DFT results

Within hybrid DFT (HSE06), Al on Zr's site next to La on Hf's site in HfZrO4 (Pc) (an ordered alloy) (remark: the host may rearrange around Al_Zr–La_Hf(+2); the host may rearrange around Al_Zr(+1); the host may rearrange around La_Hf(+2)) is found to have a binding energy Eb (Fermi level at the host's own trapped hole's level, > 0 is attractive) of 1.28 eV.

A pair made of Zn incorporated on the Al sublattice and F incorporated on the O sublattice in α-aluminium oxide was studied in DFT (r2SCAN), where its binding energy Eb ((F_O–Zn_Al)⁺ from F_O⁺ + Zn_Al⁰, > 0 is attractive) equals 0.37 eV, its binding energy Eb ((F_O–Zn_Al)⁰ from F_O⁺ + Zn_Al⁻, > 0 is attractive) equals 0.86 eV and its binding energy Eb ((F_O–Zn_Al)²⁻ from F_O⁻ + Zn_Al⁻, > 0 is attractive) equals 1.00 eV.

Within DFT (r2SCAN), a pair made of interstitial H and Si incorporated on the Hf sublattice in m-hafnium dioxide is found to have a binding energy Eb ((Si_Hf–H_i)⁺ from Si_Hf⁰ + H_i⁺, > 0 is attractive) of 0.61 eV and a binding energy Eb ((Si_Hf–H_i)⁻ from Si_Hf⁰ + H_i⁻, > 0 is attractive) of 1.81 eV.

A pair made of interstitial H and S incorporated on the P sublattice in zinc-blende indium(III) phosphide (F-43m) was studied in hybrid DFT (HSE06), where its binding energy Eb (p-type limit, EF = Ev, > 0 is attractive) equals -0.41 eV, its binding energy Eb (EF = Ev + Eg/2, > 0 is attractive) equals -0.41 eV, its binding energy Eb (n-type limit, EF = Ec, > 0 is attractive) equals 0.58 eV and its binding energy Eb (neutral defects, > 0 is attractive) equals 0.63 eV.

Within hybrid DFT (HSE06), a pair made of an O-site vacancy and C incorporated on the O sublattice in baddeleyite (zirconium oxide) is found to have a binding energy Eb (EF = Ev + Eg/2, > 0 is attractive) of -0.06 eV, a binding energy Eb (n-type limit, EF = Ec, > 0 is attractive) of 0.02 eV and a binding energy Eb (neutral defects, > 0 is attractive) of 3.53 eV.

Within DFT (r2SCAN), a pair made of interstitial H and interstitial H in alpha-quartz silicon dioxide is found to have a binding energy Eb ((H_i–H_i)⁰ from H_i⁻ + H_i⁺, > 0 is attractive) of 3.77 eV.

A pair made of S incorporated on the O sublattice and Hf incorporated on the Ga sublattice in beta-gallia (C2/m) was studied in DFT (r2SCAN), where its binding energy Eb ((Hf_Ga–S_O)³⁺ from Hf_Ga⁺ + S_O²⁺, > 0 is attractive) equals -1.06 eV and its binding energy Eb ((Hf_Ga–S_O)⁺ from Hf_Ga⁺ + S_O⁰, > 0 is attractive) equals -0.55 eV.

Within hybrid DFT (HSE06), a pair made of interstitial F and Li incorporated on the Zn sublattice in monoclinic InGaZnO4 (IGZO) (P2/m) (an ordered alloy) (remark: Li_Zn–F_i(+2) can rearrange into a lower defect; Li_Zn–F_i can rearrange into a lower defect; F_i(+1) can rearrange into a lower defect; F_i can rearrange into a lower defect) is found to have a binding energy Eb ((Li_Zn–F_i)²⁺ from Li_Zn⁺ + F_i⁺, > 0 is attractive) of 0.35 eV.

Within hybrid DFT (HSE06), a pair made of a N-site vacancy and S incorporated on the N sublattice in wurtzite aluminum nitride (P63mc) is found to have a binding energy Eb (EF = Ev + Eg/2, > 0 is attractive) of -0.35 eV, a binding energy Eb (n-type limit, EF = Ec, > 0 is attractive) of 1.69 eV and a binding energy Eb (neutral defects, > 0 is attractive) of 1.74 eV.

A pair made of P incorporated on the Si sublattice and O incorporated on the N sublattice in β-silicon nitride (P63/m) was studied in PBE0, where its binding energy Eb ((O_N–P_Si)²⁺ from O_N⁺ + P_Si⁺, > 0 is attractive) equals -1.30 eV.